Computed values

KVO2(SeO4)·3H2O [P21]
functional: r2SCAN
electron effective mass: 3.70 m_0

indium titanium bromide InTi2Br8 [C2/m]
functional: r2SCAN+U+rVV10
electron effective mass: 2.90 m_0

Lu2Sc2S4Br3Cl [Fmm2]
functional: optB86b-vdW
electron effective mass: 1.59 m_0

barium plutonium molybdenum oxide Ba4Pu3MoO12 [Im-3m]
functional: r2SCAN
electron effective mass: 1.00 m_0

LuCmV2O8 [I-4m2]
functional: r2SCAN
electron effective mass: 1.10 m_0

O6 Si1 Te1 Zn1 [P-31c]
functional: r2SCAN
electron effective mass: 0.37 m_0

rubidium vanadium sulfide Rb2VS3 [Cmcm]
functional: r2SCAN+rVV10
electron effective mass: 2.80 m_0

Cd4 Hg2 Se5 Te1 [Cm]
functional: r2SCAN
remark: doubtful: the gap is so narrow that the bands may be inverted
electron effective mass: 0.04 m_0

barium lanthanum selenide BaLa2Se4 [Fd-3m]
functional: r2SCAN+D3(BJ)
electron effective mass: 0.64 m_0

Cd1 Pb1 S3 Se1 Sn2 [Cm]
functional: LDA
electron effective mass: 0.20 m_0

I1 Rh1 Te1 [C2/m]
functional: r2SCAN+rVV10
electron effective mass: 0.39 m_0

C12H32N2O9 [C2]
functional: r2SCAN+rVV10
electron effective mass: 4.10 m_0

lanthanum gold sulfide LaAuS2 [C2/m]
functional: r2SCAN+rVV10
electron effective mass: 0.41 m_0

Ag1 Cd1 Cu1 Se2 Si1 Te2 [Ama2]
functional: r2SCAN
electron effective mass: 0.10 m_0

CdSnO2 [Pmm2], at 8 GPa
functional: SCAN+rVV10
electron effective mass: 0.27 m_0

magnesium iron fluoride MgFeF6 [P-1]
functional: r2SCAN+U
electron effective mass: 11.00 m_0

At1 Br5 Fr2 Nb1 [I4mm]
functional: r2SCAN+rVV10
electron effective mass: 2.20 m_0

ZnCd2HgS4 [P-42m]
functional: rev-vdW-DF2
electron effective mass: 0.08 m_0

Br2 Cl2 W1 [C2/m]
functional: r2SCAN+U+rVV10
electron effective mass: 3.50 m_0

ordered Ba0.5Sr0.5ZrO3 [R3m]
functional: r2SCAN
remark: doubtful: the result may have an error that comes from the set-up or the analysis
electron effective mass: 0.52 m_0

potassium silver scandium chloride KAgScCl5 [C2/c]
functional: r2SCAN+rVV10
electron effective mass: 2.00 m_0

Br4 Cl2 Cs2 Po1 [I4/mmm]
functional: r2SCAN+rVV10
electron effective mass: 0.51 m_0

Na2ScAsS4 [P2/m]
functional: r2SCAN+D3(BJ)-ATM
electron effective mass: 0.31 m_0

Ca6SbAs3 [Cmc21]
functional: r2SCAN+rVV10
electron effective mass: 0.37 m_0

iron vanadium oxide FeV2O6 [P42nm]
functional: r2SCAN+U
electron effective mass: 3.30 m_0

rubidium strontium thallium chloride RbSrTlCl6 [P312]
functional: r2SCAN
electron effective mass: 1.11 m_0

potassium gold plutonium sulfide KAuPuS3 [Cmcm]
functional: r2SCAN+rVV10
electron effective mass: 5.50 m_0

C13H9ClCu2N4 [P-1]
functional: r2SCAN+rVV10
electron effective mass: 1.80 m_0

MgZn2AsClI2 [Pm]
functional: PBEsol
electron effective mass: 0.20 m_0

calcium pentafluoroaluminate [P212121]
functional: r2SCAN
electron effective mass: 0.55 m_0

magnesium yttrium copper phosphide MgYCuP2 [P3m1]
functional: r2SCAN
electron effective mass: 0.46 m_0

Bi1 Sb1 Se2 Te1 [R3m]
functional: r2SCAN+rVV10
electron effective mass: 0.25 m_0